Calculated properties

The (11-20) surface of In4AlN3P2 (R3m) (5.5 Å film) was studied in BEEF-vdW (remark: doubtful: it includes the strain energy of another functional's geometry), where its surface energy per unit area equals 0.6 J m⁻².
The (100) surface of La3Pd4Zn4 (Immm) (ending in La3Pd4Zn4 over La3Pd4Zn4) was studied in r2SCAN meta-GGA, where its surface energy per unit area equals 1.2 J m⁻².
The (110) surface of Pd4GaGe3 (Cm) was studied in r2SCAN meta-GGA, where its surface energy per unit area equals 1.0 J m⁻².
Within SevenNet-l3i5+D3(BJ) (machine-learned potential), the (100) facet of CuTa<sub>2</sub>O<sub>6</sub> (copper(II) tantalate) (#44) (11.3 Å thick film) is found to have a surface energy per unit area of 1.1 J m⁻².
Within r2SCAN+rVV10, the (001) facet of AgGe<sub>2</sub>P<sub>3</sub> (#36) (remark: may be polar) is found to have a surface energy per unit area of 1.0 J m⁻².
Within r2SCAN+rVV10, the (110) facet of ordered Ge<sub>0.0625</sub>Si<sub>0.9375</sub>F<sub>4</sub> (#215) is found to have a surface energy per unit area of 0.1 J m⁻².
The (100) facet of BeCu<sub>2</sub>Br<sub>4</sub> (#121) (11.2 Å thick film) was studied in DFT-LDA (remark: doubtful: it includes the strain energy of another functional's geometry), where its surface energy per unit area equals 0.2 J m⁻².
The (102) facet of RbZn<sub>4</sub>P<sub>3</sub> (#123) was studied in r2SCAN+rVV10, where its surface energy per unit area equals 0.5 J m⁻².
The (210) surface of Fe5Al4 (I4/mmm) was studied in r2SCAN meta-GGA, where its surface energy per unit area equals 2.0 J m⁻².
The (110) facet of Cu<sub>2</sub>SnS<sub>2</sub>Se (#36) (11.6 Å thick film) was studied in WC (remark: doubtful: it includes the strain energy of another functional's geometry), where its surface energy per unit area equals 0.5 J m⁻².
Within r2SCAN+rVV10, the (141) facet of Sb<sub>5</sub>Se (#44) is found to have a surface energy per unit area of 0.4 J m⁻².
The (112) facet of ordered Ge<sub>0.625</sub>Si<sub>0.375</sub>O<sub>2</sub> (#5) was studied in r2SCAN meta-GGA, where its surface energy per unit area equals 1.0 J m⁻².
Within r2SCAN meta-GGA, the (11-2) facet of BaGaN (#12) (outermost layer Ga, subsurface Ba<sub>2</sub>N<sub>2</sub>) is found to have a surface energy per unit area of 0.6 J m⁻².
Within r2SCAN meta-GGA, the (001) facet of Au<sub>8</sub>ZnAl<sub>2</sub> (#2) (6.6 Å thick film) (remark: doubtful: it includes the strain energy of another functional's geometry) is found to have a surface energy per unit area of 0.8 J m⁻².
Within r2SCAN+rVV10, the (100) surface of VSe2 (Pnnm) is found to have a surface energy per unit area of 0.8 J m⁻².
The (010) facet of cobaltite (cobalt arsenic sulfide) (non-spin-polarized) was studied in r2SCAN meta-GGA, where its surface energy per unit area equals 1.0 J m⁻².